DFT results

With PET-MAD-S 1.6+D3(BJ) (machine-learned potential), we obtain for GaAl2BN4 (I-42m, No. 121) a unit cell volume (Z = 2) of 147.9 Å³ and a volume per atom of 9.242 Å³.

With HSE12+SOC, we obtain for Ni2AgCuIn8 (P422, No. 89) a unit cell volume of 238.2 Å³, a number of formula units Z of 1 and a volume per atom of 19.85 Å³.

With r2SCAN+D3(BJ), we obtain for baria (P4/nmm, No. 129) a unit cell volume of 79.71 Å³ and a number of atoms in the cell of 4.

Calculations on ZrSi2C3 (P3m1, No. 156) with DFT (PBE) yield a unit cell volume of 149.0 Å³ and a number of atoms in the cell of 12.

With HISS, we obtain for Ga3AlBi3As (Pm, No. 6) a unit cell volume of 231.8 Å³, a number of atoms in the cell of 8 and a volume per atom of 28.98 Å³.

With DFT (r2SCAN), we obtain for Cs2LiVO4 (Cmc2_1, No. 36) a unit cell volume of 605.1 Å³, a number of formula units Z of 4 and a volume per atom of 18.91 Å³.

With DFT (r2SCAN), we obtain for Nb3MoRu2 (Cmmm, No. 65) a unit cell volume (Z = 2) of 192.4 Å³ and a volume per atom of 16.03 Å³.

With r2SCAN+rVV10, we obtain for Sb2O(SO4)2 (C2, No. 5) a unit cell volume (Z = 2) of 419.9 Å³.

With hybrid DFT (HSE06), we obtain for YNbN2O (Pmc2_1, No. 26) a unit cell volume of 129.1 Å³, a number of atoms in the cell of 10 and a volume per atom of 12.91 Å³.

Calculations on CoNi2 (Fm-3m) with DFT (PBEsol) yield a unit cell volume (Z = 4) of 149.2 Å³.

With r2SCAN+U, we obtain for Na3Cd2CoO6 (C2/m) a unit cell volume (24 atoms) of 282.2 Å³.

Calculations on YHf5N6 (C2/m, No. 12) with DFT (r2SCAN) yield a unit cell volume (Z = 2) of 287.8 Å³.

With optB88-vdW, we obtain for Hg3Zn2Te5 (C2, No. 5) a unit cell volume (20 atoms) of 686.2 Å³.

With r2SCAN+rVV10, we obtain for C18H12N2O4Zn (P-1, No. 2) a unit cell volume (Z = 2) of 796.2 Å³.

With r2SCAN+rVV10, we obtain for CaIrO3-type aluminum(III) oxide (Cmcm, No. 63) a unit cell volume of 162.4 Å³, a number of formula units Z of 4 and a volume per atom of 8.120 Å³.

With SCAN+rVV10, we obtain for LiGeNO (Pmmn, No. 59) (remark: doubtful: the cell isn't fully relaxed) a unit cell volume (Z = 2) of 68.78 Å³.